First-principles data

Bi2VO5 (Cmc21); PBE+U; conventional cell volume: 513.3 Å³; number of formula units Z: 4
TaW<sub>3</sub>Si<sub>8</sub> (tantalum tungsten silicide) (Immm); DFT-PBE; unit-cell volume (24 atoms): 334.2 Å³
Gd<sub>2</sub>Co<sub>3</sub>Sn<sub>5</sub> intermetallic (Ibam); PBE+U; cell volume (40 atoms): 827.2 Å³
MgCdFe<sub>4</sub>O<sub>8</sub> (magnesium cadmium iron oxide) (F-43m); r2SCAN+U; cell volume V: 637.8 Å³; number of formula units Z: 4
Hf<sub>2</sub>Ti<sub>2</sub>Ru intermetallic (R-3m); WC; unit cell volume (hexagonal axes): 263.8 Å³; number of atoms in the cell: 15
gallium antimonide (Pm-3m); DFT (r2SCAN); conventional cell volume (Z = 1): 45.70 Å³
MgCdS2 (P-4m2); r2SCAN+D4; unit-cell volume: 190.0 Å³; number of atoms in the cell: 8
VMoN (vanadium molybdenum nitride) (P4/nmm); DFT (r2SCAN); unit cell volume (6 atoms): 66.07 Å³
Ga<sub>3</sub>AsSb<sub>2</sub> (P3m1); PBE+D3; cell volume: 166.0 Å³; number of formula units Z: 1
C7H9N (P43); r2SCAN+rVV10; volume of the unit cell (Z = 4): 569.8 Å³; volume per atom: 8.380 Å³
Pd<sub>6</sub>Cu<sub>3</sub>Sn intermetallic (P2<sub>1</sub>/m); DFT (r2SCAN); cell volume: 288.8 Å³; number of formula units Z: 2; volume per atom: 14.44 Å³
LiLuSn intermetallic (F-43m); DFT (r2SCAN); unit cell volume: 326.5 Å³; number of formula units Z: 4